Calculated properties

Calculations on tetragonal NbO4Y with HSE06+BSE yield a lowest direct exciton binding energy of 0.949 eV, a photon energy of the first optically allowed exciton resonance of 5.013 eV and a refractive index at 589 nm including excitonic effects of 2.191.
Calculations on AgCN (space group R3m) (-0.5% (11-20) biaxial strain) with G0W0+BSE yield a lowest direct exciton binding energy of 0.985 eV, a photon energy of the first optically allowed exciton resonance of 4.993 eV and a refractive index at 589 nm including excitonic effects of 1.888. Experiment gives unstrained AgCN (R3m) a refractive index of 1.685 (at 589 nm, least principal value).
Calculations on F6InK3 (space group I4/m) with HSE06+BSE yield a lowest direct exciton binding energy of 2.446 eV, a photon energy of the first optically allowed exciton resonance of 5.535 eV and a refractive index at 589 nm including excitonic effects of 1.480.
Calculations on F3KLi2 (space group Immm) with HSE06+BSE yield a lowest direct exciton binding energy of 1.730 eV, a photon energy of the first optically allowed exciton resonance of 7.782 eV and a refractive index at 589 nm including excitonic effects of 1.476.
With HSE06+BSE, we obtain for H4O2SSeSi2 (space group Pc) (external pressure of 1 GPa) a lowest direct exciton binding energy of 1.377 eV, a photon energy of the first optically allowed exciton resonance of 3.821 eV and a refractive index at 589 nm including excitonic effects of 2.212.
Calculations on Cl4Rb2Zn (space group I4/mmm) with HSE06+BSE yield a lowest direct exciton binding energy of 0.887 eV, a photon energy of the first optically allowed exciton resonance of 4.232 eV and a refractive index at 589 nm including excitonic effects of 1.841.
Calculations on B2Li2O6Zr (space group R-3m) with HSE06+BSE yield a lowest direct exciton binding energy of 0.821 eV and a refractive index at 589 nm including excitonic effects of 1.863.
Calculations on O2Te (space group C2) (-3% (100) biaxial strain) with HSE06+BSE yield a lowest direct exciton binding energy of 0.479 eV, a photon energy of the first optically allowed exciton resonance of 3.980 eV and a refractive index at 589 nm including excitonic effects of 2.405. Experiment gives unstrained O2Te (paratellurite, P41212) a refractive index of 2.41 (single crystal).